DFT results

alpha-FeP4 [P21/c]; LAK; unit cell dimension a 4.672 Å; b 13.772 Å; c lattice constant 7.079 Å; interaxial angle β 101.51 °
Li₂AlIrO₄ [P2/m], +1% isotropic strain within the (100) plane; DFT-r2SCAN; unit cell dimension a 5.004 Å; b 2.961 Å; c lattice constant 5.217 Å; density 6.806 g/cc; nearest-neighbor distance averaged over all atoms 1.996 Å; min. O–1NN distance 1.887 Å